Formula, Space group, Case, Functional, Remark, Result
B2AsP, P-4m2, "B vacancy, in the growth that favours it most", r2SCAN with HSE06 band edges, further charges may be stable, formation energy with Fermi level at valence band top (charge 0) 3.29 eV; formation energy with Fermi level at valence band top (charge -1) 4.14 eV; formation energy with Fermi level at valence band top (charge -2) 5.49 eV; formation energy with Fermi level at valence band top (charge -3) 7.45 eV
orthorhombic Bi₂SiO₅, "Cmc2₁, No. 36", "Sn_Bi center, growth conditions giving the lowest defect formation energy", r2SCAN with HSE06 band edges, further charges may be stable, formation energy with Fermi level at valence band top (charge 0) 2.06 eV; formation energy with Fermi level at valence band top (charge -1) 4.27 eV
MgZn₂(AsO₄)₂, "P2₁/c, No. 14", "V_As center, growth conditions giving the lowest defect formation energy", r2SCAN with HSE06 band edges, -, formation energy with Fermi level at valence band top (charge -3) 15.78 eV; formation energy with Fermi level at valence band top (charge -4) 20.28 eV; formation energy with Fermi level at valence band top (charge -5) 24.56 eV
Bi₄Cu₄S₉, "Pnma, No. 62", "Se_S center, 4c site (0.03, 0.25, 0.88), most favorable growth conditions for this defect", r2SCAN with HSE06 band edges, -, formation energy with Fermi level at valence band top (charge 0) 0.07 eV
4H-SnS₂, -, "Sb_Sn center, growth conditions giving the lowest defect formation energy", r2SCAN+rVV10 with HSE06 band edges, -, formation energy with Fermi level at valence band top (charge +1) -0.97 eV; formation energy with Fermi level at valence band top (charge -1) 2.27 eV
AlAs, -, "Mg_Al center, growth conditions giving the lowest defect formation energy", r2SCAN with HSE06 band edges, further charges may be stable, formation energy with Fermi level at valence band top (charge 0) 1.20 eV; formation energy with Fermi level at valence band top (charge -1) 1.51 eV
PbFCl-type NdSF, -, "P_S center, growth conditions giving the lowest defect formation energy", r2SCAN with HSE06 band edges, -, formation energy with Fermi level at valence band top (charge +3) -1.31 eV; formation energy with Fermi level at valence band top (charge 0) 1.53 eV; formation energy with Fermi level at valence band top (charge -1) 2.90 eV
CaAlSiO4F, C2/c, "interstitial H, in the growth that favours it most", r2SCAN with HSE06 band edges, -, formation energy with Fermi level at valence band top (charge +1) -1.87 eV; formation energy with Fermi level at valence band top (charge 0) 3.56 eV; formation energy with Fermi level at valence band top (charge -1) 7.44 eV
MgP₄, "P2₁/c, No. 14", "Se_P center, 4e site, x = 0.25, y = 0.21, z = 0.75, in the growth limit that most favours the defect", r2SCAN with HSE06 band edges, -, formation energy with Fermi level at valence band top (charge +1) 0.54 eV; formation energy with Fermi level at valence band top (charge 0) 1.60 eV; formation energy with Fermi level at valence band top (charge -1) 2.88 eV
La₄Al₂O₉, "P2₁/c, No. 14", "Co_Al center, 4e site, x = 0.15, y = 0.19, z = 0.62, in the growth limit that most favours the defect", r2SCAN with HSE06 band edges, -, formation energy with Fermi level at valence band top (charge +2) -2.11 eV; formation energy with Fermi level at valence band top (charge +1) -1.58 eV; formation energy with Fermi level at valence band top (charge -1) 3.42 eV; formation energy with Fermi level at valence band top (charge -2) 8.25 eV; formation energy with Fermi level at valence band top (charge -3) 13.82 eV
Cu₂CdSnTeSe₃, "Cm, No. 8", "V_Se center, Wyckoff position 2a at (0.88, 0, 0.77), chemical potentials most favourable to the defect", r2SCAN+rVV10 with HSE06 band edges, further charges may be stable, formation energy with Fermi level at valence band top (charge 0) 1.20 eV
ZnSnAsP, I212121, "Sb on Sn's site, in the growth that favours it most", r2SCAN with HSE06 band edges, -, formation energy with Fermi level at valence band top (charge +1) 0.36 eV; formation energy with Fermi level at valence band top (charge 0) 1.36 eV; formation energy with Fermi level at valence band top (charge -1) 2.72 eV